Simulation summary

MnFe2Ge (space group Fm-3m) / PBEsol (remark: not the ground state) / cell volume: 178.9 Å³ / number of atoms in the cell: 16 / volume per atom: 11.18 Å³
Al$_2$Cd$_2$O$_4$Se (space group P$\bar{3}$m1) / rev-vdW-DF2 / cell volume: 123.7 Å³ / number of formula units Z: 1 / volume per atom: 13.75 Å³